Sc₂O₃ in No. 60 / DFT (r2SCAN) / unit cell volume (Z = 4) 225.9 Å³
Pt₂Ni₂V in No. 15 / DFT (r2SCAN) / unit cell volume (Z = 4) 257.4 Å³
CoFeSn₂Zr₂ in No. 90 / PET-OMat-S (machine-learned potential) / unit cell volume 217.9 Å³ / number of atoms in the cell 12
SnIn in No. 221 / PET-MAD-S 1.6 (machine-learned potential) / unit cell volume (Z = 1) 52.71 Å³
Pt₃S₈ in No. 148 / SevenNet-0 (machine-learned potential) (remark: doubtful: it relaxed to a cell whose proportions differ from the given one's by over 8%) / unit cell volume (hexagonal axes) 590.7 Å³ / number of formula units Z 3
V₅CN₄ in No. 166 / DFT-PBEsol / unit cell volume (hexagonal axes, 30 atoms) 255.4 Å³ / volume per atom 8.512 Å³
TaGe in P63/mmc / MACE-MPA-0 (machine-learned potential) / unit cell volume 87.25 Å³ / number of formula units Z 2 / volume per atom 21.81 Å³
AlN in P-6m2 / DFT-PBE / unit cell volume (Z = 1) 18.02 Å³
InVO4 in Cmcm / AM05 / unit cell volume (Z = 4) 330.1 Å³
CaGeTe₂ in No. 227 / r2SCAN+rVV10 / unit cell volume 1886 Å³ / number of atoms in the cell 64
PdPt₆Mo in No. 123 / DFT (r2SCAN) / unit cell volume 121.4 Å³ / number of formula units Z 1
Ag₄CoSc₅ in No. 123 / DFT-PBEsol / unit cell volume (Z = 1) 183.6 Å³
IrTa in No. 63 / DFT (r2SCAN) / unit cell volume 131.2 Å³ / number of atoms in the cell 8
In2SnTe2S3 in P1 / PET-OMAD-S (machine-learned potential) / unit cell volume 271.9 Å³ / number of formula units Z 1
LuAsSe in No. 62 / r2SCAN+rVV10 / unit cell volume (Z = 4) 251.2 Å³
Ti₂La₃N₃O₄ in No. 71 / DFT-PBE / unit cell volume (24 atoms) 323.4 Å³ / volume per atom 13.48 Å³
orthorhombic InS / r2SCAN+rVV10 / unit cell volume (Z = 4) 189.4 Å³ / volume per atom 23.68 Å³
L10 MnPd in No. 123 / DFT-PBEsol (remark: not the ground state) / unit cell volume (2 atoms) 29.16 Å³ / volume per atom 14.58 Å³
MnNi6H3 in R3 / DFT (r2SCAN) / unit cell volume (hexagonal axes) 247.5 Å³ / number of atoms in the cell 30 / volume per atom 8.250 Å³
GaCl₃ in No. 167 / DFT (LDA) / unit cell volume (hexagonal axes) 477.0 Å³ / number of formula units Z 6
Ta7WC6Si2 in Cm / MACE-MPA-0 (machine-learned potential) / unit cell volume 403.0 Å³ / number of atoms in the cell 32
Al₂Ni₇Si₂ in No. 187 / MACE-MPA-0 (machine-learned potential) / unit cell volume (Z = 1) 132.4 Å³
TaHgS₂ in No. 166 / r2SCAN+rVV10 / unit cell volume (hexagonal axes, Z = 3) 256.9 Å³ / volume per atom 21.41 Å³
In₄PAsSb₂ in No. 160 / DFT-PBE / unit cell volume (hexagonal axes, 24 atoms) 771.8 Å³